First-principles data

[DFT (PBE)] caustic soda in I4/m, No. 87: unit cell volume (Z = 8) = 353.0 Å³, volume per atom = 14.71 Å³
[r2SCAN+U] Mg2Mo3O8 in P6_3mc, No. 186: unit cell volume (26 atoms) = 285.2 Å³